Simulation summary

TPSS run on fluorite-type tin dioxide finished: ΔE relative to the rutile structure = 208.0 meV/atom